Sr₂Rh₃Sn (space group R-3m)
functional: vdW-DF2
conventional cell volume (hexagonal axes, 18 atoms): 412.0 Å³

Li₂Mn₃SbO₈ (space group P31c)
functional: PBE+U
volume of the unit cell: 306.3 Å³
number of formula units Z: 2
volume per atom: 10.94 Å³

Cd₃Mg₂SeTe₄ (space group I-4m2)
functional: r2SCAN+D3(BJ)-ATM+SOC
conventional cell volume: 650.7 Å³
number of formula units Z: 2
volume per atom: 32.53 Å³

Sr(SCN)₂ (space group C2/c)
functional: r2SCAN
cell volume V: 545.7 Å³
number of formula units Z: 4

corundum-type Ga₂O₃
functional: HSE06
unit cell volume (hexagonal axes): 288.8 Å³
number of atoms in the cell: 30

KAg₃Te₂ (space group C2/m)
functional: HSEsol
cell volume (24 atoms): 652.1 Å³

InSbTe (space group P3m1)
functional: PBE
unit cell volume (3 atoms): 90.90 Å³
volume per atom: 30.30 Å³

dhcp Co
functional: MACE-MPA-0 (machine-learned potential)
unit cell volume (4 atoms): 43.54 Å³
volume per atom: 10.88 Å³

Pb5Hg3S4Se4 (space group R3m)
functional: revPBE+D3(BJ)
volume of the unit cell (hexagonal axes): 1599 Å³
number of atoms in the cell: 48

tetragonal KBH₄
functional: MS2
volume of the conventional unit cell: 143.5 Å³
number of formula units Z: 2
volume per atom: 11.96 Å³

HgZnSe₂ (space group P3m1)
functional: MACE-MPA-0 (machine-learned potential)
cell volume V: 108.6 Å³
number of formula units Z: 1

Cs₅AuO₂Se (space group P4/mmm)
functional: SCAN+rVV10
volume of the conventional unit cell (Z = 1): 330.4 Å³
volume per atom: 36.72 Å³

YAg (space group Pm-3m)
functional: r2SCAN+rVV10
conventional cell volume: 46.94 Å³
number of atoms in the cell: 2
volume per atom: 23.47 Å³

barite-type BaCrO₄
functional: CHGNet 0.3.0 (machine-learned potential)
conventional cell volume: 395.4 Å³
number of atoms in the cell: 24

ordered InAl₀.₅Ga₀.₅Se₃ (space group P1)
functional: PET-OMat-S (machine-learned potential)
volume of the unit cell (10 atoms): 285.6 Å³

Sb₄Al₂P₃As₃ (space group P3m1)
functional: PBE+D3(BJ)
volume of the unit cell: 330.8 Å³
number of formula units Z: 1

CuGaW₂O₈ (space group P2)
functional: CHGNet 0.3.0 (machine-learned potential)
conventional cell volume (Z = 1): 135.5 Å³

NbMo₅ (space group Cmmm)
functional: PET-OMAD-S (machine-learned potential)
conventional cell volume: 187.8 Å³
number of atoms in the cell: 12

YAlN₂ (space group P3m1)
functional: PBEsol
unit cell volume: 56.39 Å³
number of formula units Z: 1

Tl₂IBr (space group Cmcm)
functional: r2SCAN+rVV10
cell volume: 594.2 Å³
number of formula units Z: 4

Li9GeAsS (space group Imm2)
functional: HSE06
unit-cell volume: 338.6 Å³
number of formula units Z: 2

Cs2CeHgCl6 (space group Pmmn)
functional: r2SCAN+rVV10
conventional cell volume (20 atoms): 770.8 Å³

Ba2GeTe4 (space group P21/m)
functional: r2SCAN
conventional cell volume (Z = 2): 544.3 Å³

Fe₄Ni (space group C2/m)
functional: PET-OMat-S (machine-learned potential)
volume of the unit cell: 115.0 Å³
number of atoms in the cell: 10

ordered Ge₀.₃₇₅Si₀.₆₂₅ (space group R3m)
functional: PBE
unit cell volume (hexagonal axes): 517.6 Å³
number of atoms in the cell: 24
volume per atom: 21.57 Å³

Na₂GaAlO₄ (space group I-4)
functional: vdW-DF3-opt2
unit cell volume: 202.0 Å³
number of formula units Z: 2
volume per atom: 12.62 Å³

PuAl₃ (space group Pm-3m)
functional: PBEsol
unit-cell volume: 74.49 Å³
number of atoms in the cell: 4

Ti2TaVC4 (space group P63/mmc)
functional: PBEsol
cell volume V (Z = 2): 157.6 Å³

ZrTiN2 (space group Cmmm)
functional: r2SCAN
unit cell volume: 347.7 Å³
number of atoms in the cell: 32

Zr2SiN4 (space group R3m)
functional: PBEsol
unit cell volume (hexagonal axes, 42 atoms): 488.4 Å³

BaAl2B2O7 (space group R32)
functional: PBE
cell volume (hexagonal axes, Z = 3): 548.3 Å³
volume per atom: 15.23 Å³

Li₂NbH₇ (space group I4/mmm)
functional: r2SCAN
unit cell volume (Z = 4): 344.0 Å³